Computed values

V6CrGe (Pm-3)
functional: DFT (r2SCAN)
remark: metallic, and in good metals electrons carry most of the heat
B/G: 1.77
longitudinal sound velocity: 6.80 km/s
transverse acoustic velocity: 3.86 km/s
mean sound speed: 4.29 km/s
θ_D: 541 K
minimum lattice contribution to the thermal conductivity: 1.4 W m-1 K-1

rhombohedral Mg2Co3Zn (R-3m)
functional: DFT (r2SCAN)
N_3d(E_F) of Co in states/(eV·Co atom): 0.65
N_3d(E_F) of Zn in states/(eV·Zn atom): 0.010

SiS (Pnma)
functional: hybrid DFT (HSE06)
calculated VBM–CBM gap: 0.77 eV

La4Ga2O9 cuspidine
functional: DFT (r2SCAN)
magnetization M: 0.00 Bohr magnetons per atom

monoclinic ZnRuO4 (P2/c)
functional: GW (G₀W₀@HSE06)
calculated E_g^dir: 1.14 eV
VBM quasiparticle weight Z: 0.71
quasi-particle pole strength at the conduction band bottom: 0.71

Cr3S4-type Co3Se4, double counting: fixed, bands: r2scan, kelvin: 600
functional: r2SCAN+DMFT at 600 K with a fixed double counting
smaller of the magnetic-ion shares of the valence and conduction band edge states in DMFT, taken as 0 when no gap exists or a wide band sets it: 0.00 %

AgCd2InS4 (I-42m)
functional: DFT-LDA
calculated lowest direct bandgap: 0.433 eV

rhombohedral ordered CdSe0.2S0.8 (R3m), Fe incorporated on the Cd sublattice, site 3a at 0 0 0
functional: r2SCAN+rVV10 with HSE06 band edges
unpaired electron number in the q = +1 state: 5
unpaired electron number in the q = 0 state: 4

Cu3Au(111) on Si-ended W5Si3(110) (W5Si3 structure)
functional: r2SCAN+rVV10
work of separation W_sep: 2.73 J m-2
effective work of adhesion min(W_sep, 2γ_metal): 2.73 J m-2
equilibrium interfacial distance d_0: 1.61 Å

MoP(10-10) on a Ni5Ge3(100) substrate
functional: r2SCAN+rVV10
work of separation W_sep: 3.26 J m-2
shortest interfacial contact distance: 2.14 Å
contact potential across the interface: 0.60 eV

Pnma Ca2SiO4(110) on P3221 SiO2(01-11), fit 4
functional: r2SCAN+rVV10
work of separation W_sep: 0.273 J m-2
shortest interfacial contact distance: 1.75 Å
potential step due to the interface dipole: -1.72 eV

orthorhombic Ag2GeTe3 (Cmc2_1)
functional: HSE06 with spin–orbit coupling
S (undoped, 300 K): -461 μV K⁻¹
S (undoped, 600 K): -188 μV K⁻¹
S (undoped, 900 K): -39 μV K⁻¹

rhombohedral Ti3Rh4Au (R-3m)
functional: DFT (r2SCAN)
G-modulus: 28.4 GPa
E: 81.6 GPa
Poisson's ratio (μ): 0.43
mass density: 10.5 g/cm3
bulk modulus B: 208 GPa
universal anisotropy: 30

monoclinic YMo2SbO9 (C2/c)
functional: DFT (r2SCAN)
electron band mass: 2.70 m₀

tetragonal CoAgZn2 (P4/mmm)
functional: DFT (r2SCAN)
average atomic basin volume of cobalt from Bader analysis: 12.6 Å³
average atomic basin volume of silver from Bader analysis: 17.4 Å³
average atomic basin volume of zinc from Bader analysis: 12.4 Å³

β-La2WO6 (P2_12_12_1), C incorporated on the O sublattice, site 4a at 0.17 0.3 0.25, in the growth that favours it most
functional: r2SCAN with HSE06 band edges
remark: further charges may be stable
defect formation energy ΔH_D,q (q = -2, E_F = E_V): 9.74 eV

tetragonal La2InGa4Al3 (P-4m2)
functional: DFT (r2SCAN)
N_3p(E_F) of Al in states/(eV·Al atom): 0.18

monoclinic CdAl3SiP5 (P2_1), neutral vacant Cd site
functional: DFT (r2SCAN)
vacancy-induced Δμ_tot: 2 μB

ZnSeO3 (Pnma), F on O's site, site 8d at 0.19 0.08 0.37
functional: r2SCAN with HSE06 band edges
300 K emission peak width (FWHM) for capture of a CBM electron by the +1 charge state: 0.78 eV

orthorhombic AlBNAs (Pmm2), on the lattice of AlBNP
functional: DFT-LDA
density of electronic states g(E) within roughly 0.2 eV on either side of the Fermi level: 0.167 states/eV per atom
mean Fermi speed: 8.696 10⁵ m/s

tetragonal MgTiRu2 (P4/mmm)
functional: PET-OMat-S (machine-learned potential)
V/N: 15.0 Å³ per atom

3R-AgInO2 (11-20) surface, outermost layer AgInO2, subsurface AgInO2, from the bulk band edges
functional: hybrid DFT (HSE06)
surface electron affinity χ: 4.09 eV

monoclinic ScHfPd4 (C2/m)
functional: DFT (r2SCAN)
Fermi-level density of states: 0.58 per eV per atom

rhombohedral B6O (R-3m), at 6 GPa
functional: DFT (PBEsol)
minimum optical phonon frequency ω_min at the Γ point (imaginary modes negative): 375.7 1/cm
average lattice thermal conductivity at 300 K: 265.2 W m-1 K-1
phonon thermal conductivity κ_ph in the plane normal to c at 300 K: 291.2 W m-1 K-1
lattice thermal conductivity in the c direction at 300 K: 213.2 W m-1 K-1
average κ_L at 300 K (isotopically pure): 305.1 W m-1 K-1